{"compound": "ScY3Ag2", "space_group": "P4/mmm, tetragonal", "system": "at the lattice parameters of LaY3Ag2", "method": "AM05", "density of states within about 0.2 eV of the Fermi level [states/eV per atom]": 1.188}